Computed values

Crystal & Symmetry & Case & Method & Remark & Result \\
\hline
MgY$_{4}$Se$_{7}$ & No. 8 & [010] axis strained uniaxially by +1% & DFT-r2SCAN & doubtful: this method may have relaxed the cell to another structure than the given one & lowest optical phonon at the zone centre (negative if imaginary) 27.72 cm⁻¹; mean electronic relative permittivity 7.159 \\
Co3AlNi2 & P3m1 & - & PET-OMat-S (machine-learned potential) & - & lowest optical phonon at the zone centre (negative if imaginary) 83.33 cm⁻¹ \\
anti-CdI2-type dititanium monoxide & - & [1-100] axis strained uniaxially by -2% & GFN1-xTB (tight binding) & - & lowest optical phonon at the zone centre (negative if imaginary) 153.5 cm⁻¹ \\
CrSnO$_{2}$ & No. 194 & ε$_{biax}$ = +1.5% in the (11-20) plane & DFT-r2SCAN & - & lowest optical phonon at the zone centre (negative if imaginary) 43.22 cm⁻¹ \\
Na2SnGeCl6 & R3 & on the lattice of Na2SnGeBr6 & PET-MAD-S 1.6 (machine-learned potential) & doubtful: a control may not isolate what it is meant to, or may not be quite as described & lowest optical phonon at the zone centre (negative if imaginary) 25.50 cm⁻¹ \\
YScAlN3 & P3m1 & -2% uniaxial strain along [0001] & DFT-PBEsol & - & lowest optical phonon at the zone centre (negative if imaginary) 155.6 cm⁻¹; mean lattice thermal conductivity at 300 K 9.268 W/(m K); lattice thermal conductivity across the c axis at 300 K 9.463 W/(m K); lattice thermal conductivity along the c axis at 300 K 8.879 W/(m K); mean lattice thermal conductivity at 300 K with a single isotope of each element 9.269 W/(m K) \\
Cs$_{2}$YbCl$_{4}$ & No. 139 & ε$_{biax}$ = -0.75% in the (001) plane & SevenNet-0+D3(BJ) (machine-learned potential) & - & lowest optical phonon at the zone centre (negative if imaginary) 33.32 cm⁻¹ \\
BaSrLa$_{2}$Ag$_{8}$ & No. 71 & - & DFT-r2SCAN & - & lowest optical phonon at the zone centre (negative if imaginary) 28.06 cm⁻¹ \\
tetragonal CdTaNO2 & P4mm & - & DFT-PBEsol & - & lowest optical phonon at the zone centre (negative if imaginary) -135.2 cm⁻¹ \\
scandium monogermanide & No. 63 & under +3% shear between [001] and [100] & DFT-HSE06 & - & lowest optical phonon at the zone centre (negative if imaginary) 115.5 cm⁻¹ \\
Sr$_{3}$Ag$_{2}$Zn$_{2}$Sb$_{4}$ & No. 164 & - & MACE-MPA-0 (machine-learned potential) & - & lowest optical phonon at the zone centre (negative if imaginary) 27.27 cm⁻¹ \\
Al3PAsSb & Cm & - & PET-OMAD-S (machine-learned potential) & - & lowest optical phonon at the zone centre (negative if imaginary) 75.75 cm⁻¹; mean lattice thermal conductivity at 300 K 26.80 W/(m K); mean lattice thermal conductivity at 300 K with a single isotope of each element 27.15 W/(m K) \\